Calculated properties

Calculations on LaYCo2 in Pmc21 with DFT (r2SCAN) yield an E_above_hull of 96 meV atom⁻¹, a cohesive energy (E_coh) of 4.39 eV per atom, a density of states at the Fermi level of 0.45 per eV per atom, a band-structure Sommerfeld coefficient γ_band of 4.20 mJ/(mol K²) and a mass per unit volume of 6.22 g/cm³.